DFT results

r²SCAN+rVV10 run on Y3Ge5 (011) (Fdd2) covered by Sn (100) (I41/amd), coincidence cell 2 finished: work of separation = 1.19 J m⁻², minimum distance across the interface d_min = 2.95 Å, Φ(film) − Φ(substrate) = 1.20 eV
r²SCAN+rVV10 run on FrNdMgPo3 (space group Cmcm) finished: shear modulus = 12.1 GPa, Young modulus = 30 GPa
DFT (PBEsol) run on Ti5TaSb2 (space group P-4m2) finished: density of states within about 0.2 eV of the Fermi energy = 1.551 states/eV per atom, elastic stiffness coefficient c11 = 234.0 GPa, elastic stiffness coefficient c12 = 99.49 GPa, elastic stiffness coefficient c13 = 89.68 GPa, elastic stiffness coefficient c33 = 242.8 GPa, elastic stiffness coefficient c44 = -7.07 GPa
HSE06+D3 run on CuNb2HS4 (space group Pmma) finished: theoretical electronic band gap = 0.99 eV
r2SCAN meta-GGA run on ScZr2Rh3 (space group P4/mmm) finished: Sc-3d N(E_F) per eV per Sc atom = 0.42, Zr-4d N(E_F) per eV per Zr atom = 0.91, Rh-4d N(E_F) per eV per Rh atom = 0.64
r2SCAN meta-GGA run on (100) NiPt3 surface (space group P4/mmm), half a plane of NiPt termination above 2 Pt finished: average surface stress (f_xx + f_yy)/2 (positive in tension) = 3.2 N/m
r2SCAN meta-GGA run on RhPd6Ag7Zn6 (space group Cm) finished: volume per atom = 15.1 A^3/atom
r²SCAN+rVV10 run on K4CaCl6 (space group R-3c) finished: ⟨V_Bader⟩(K) = 21.3 Å^3, ⟨V_Bader⟩(Ca) = 12.5 Å^3, ⟨V_Bader⟩(Cl) = 35.1 Å^3
r²SCAN-L run on AuNiO2 (space group P63/mmc), on the lattice of AuRhO2 finished: magnetic moment = 0.25 μB per atom
DFT (PBEsol) run on Bi2Si3O9 (space group P63/m), +2.4% uniaxial strain along [1-100], other dimensions held finished: hole conductivity effective mass (directional harmonic mean) = 2.205 m_0, energy difference ΔE with respect to the unstrained lattice = 2.711 meV/atom, uniaxial stress (tension positive) = 2.951 GPa
r2SCAN meta-GGA run on HgP2 (space group Pna21) finished: frequency of the lowest Γ-point optical mode (negative values denote imaginary frequencies) = 41.54 cm⁻¹, mean high-frequency relative permittivity = 11.65, isotropically averaged refractive index n(λ → ∞) = 3.414
r2SCAN meta-GGA run on MgRuGa2 (space group Cmcm) finished: plasma frequency ω_p = 3.81 eV, square root of the mean-square Fermi velocity = 5.68 ×10⁵ m/s, λ × ρ_0 = 20.7 ×10⁻¹⁶ Ω m², lowest plasma frequency ω_p = 2.46 eV, maximum plasma energy ħω_p = 5.46 eV, product of resistivity and electron mean free path along the most favourable axis = 10.7 ×10⁻¹⁶ Ω m²